{"formula": "Mg8RhPd2 intermetallic", "sg": "C2/m", "xc": "DFT (r2SCAN)", "R(450 nm) [%]": 65, "R(550 nm) [%]": 62, "R(633 nm) [%]": 73, "R(650 nm) [%]": 74}
{"formula": "Y5Ge2O12", "sg": "C2/m", "xc": "DFT (r2SCAN)", "stiffness matrix element C44 [GPa]": 62.3, "stiffness matrix element C55 [GPa]": 77.9, "stiffness matrix element C66 [GPa]": 71.4, "stiffness matrix element C15 [GPa]": 5.0, "stiffness matrix element C25 [GPa]": 9.4, "stiffness matrix element C35 [GPa]": 4.3}
{"formula": "fcc iridium", "sg": "Fm-3m", "case": "Zn as a dilute alloying solute", "xc": "DFT (r2SCAN)", "remark": "it replaces Ir", "heat of solution ΔH_sol from the pure element [eV]": -0.21, "heat of solution ΔH_sol at the solubility limit [eV]": 0.28, "solute-induced volume change [Å³ per solute atom]": -0.6, "strongest solute–vacancy binding energy among neighboring sites [eV]": -0.12}
{"formula": "HfZr2S2Te3Se", "sg": "Cm", "xc": "HSE12s", "remark": "doubtful: it includes the strain energy of another functional's geometry", "mixing enthalpy with respect to Cm HfZr2S2Se4 and Cm HfZr2S2Te4 [meV/atom]": 2.908}
{"formula": "SrLaAgSe2S", "sg": "Cmcm", "case": "Mg_La", "xc": "r²SCAN+rVV10 with HSE06 band edges", "remark": "further charges may be stable", "no. of unpaired electrons for defect charge 0": 1, "no. of unpaired electrons for defect charge -1": 0.00}
{"formula": "thallium magnesium bromide (Tl3Mg2Br7)", "sg": "Cmmm", "xc": "r²SCAN shifted to the HSE06 gap + spin-orbit coupling", "refractive index along the a axis at 589 nm": 2.14, "refractive index at 589 nm for light polarized along b": 2.12, "RI at 589 nm (along c)": 2.17}
{"formula": "ordered YCoSi0.25Ge0.75", "sg": "I4mm", "xc": "DFT (r2SCAN)", "theoretical density [g cm⁻³]": 6.489, "mean NN distance [Å]": 2.541, "lattice constant a [Å]": 5.629, "unit-cell edge length c [Å]": 13.53, "mean interatomic distance between silicon and its 4 nearest neighbouring atoms [Å]": 2.330, "mean interatomic distance between germanium and its 4 nearest neighbouring atoms [Å]": 2.420}
{"formula": "Ti4ZnSiC2", "sg": "P-6m2", "xc": "PET-OMat-S (machine-learned potential)", "lowest zone-center optical phonon frequency (negative if imaginary) [cm^-1]": 90.41}